Computed values

1. a-PrO0.91N0.39/Si: r2SCAN (remark: a learned potential made the glass; this method failed its lab check) density ρ of the insulating film 6.056 g/cm^3, insulator ε∞ 5.575
2. amorphous Ti0.8Hf0.2O2 on 4H-SiC: r2SCAN (remark: a learned potential made the glass) density ρ of the insulating film 4.50 g/cm^3, insulator ε∞ 4.67